First-principles data

PET-OMat-S (machine-learned potential) gives Tl2SeBr6 in I4/m a volume of the conventional unit cell (18 atoms) of 607.8 Å³.

AM05 gives Mo$_{3}$Nb in Pm$\bar{3}$n a volume of the conventional unit cell (8 atoms) of 129.0 Å³.

PBE+U gives NaSnNiF6 in P321 a unit-cell volume (Z = 3) of 367.5 Å³ and a volume per atom of 13.61 Å³.

DFT-r2SCAN predicts that SnNi$_{2}$Hf$_{2}$ in P3m1 has a cell volume of 89.00 Å³ and a number of atoms in the cell of 5.

SevenNet-l3i5 (machine-learned potential) predicts that Co$_{7}$Mo in P$\bar{6}$m2 has a volume of the conventional unit cell (Z = 1) of 89.26 Å³.

r2SCAN+rVV10 gives TaCu$_{2}$AgTe$_{4}$ in P$\bar{4}$2m a unit cell volume (8 atoms) of 221.5 Å³.

SevenNet-l3i5 (machine-learned potential) gives Zr4Pd5In in P4/mmm a conventional cell volume (Z = 1) of 190.0 Å³.

PET-OMat-S (machine-learned potential) gives RuTiSrBaO$_{6}$ in F$\bar{4}$3m a unit cell volume (Z = 4) of 509.6 Å³.

DFT-PBEsol predicts that AgBO$_{2}$ in C2/m has a unit-cell volume (Z = 4) of 196.4 Å³.

DFT-r2SCAN predicts that Pu$_{2}$PbCs$_{3}$O$_{9}$ in Cm has a unit cell volume of 561.3 Å³ and a number of formula units Z of 2.

PET-MAD-S 1.6 (machine-learned potential) predicts that Ga$_{2}$InAs$_{2}$Sb in Imm2 has a unit cell volume of 317.8 Å³ and a number of atoms in the cell of 12.

r2SCAN+D3(BJ) predicts that Sb3B5N8 in P3m1 has a unit cell volume of 187.2 Å³ and a number of formula units Z of 1.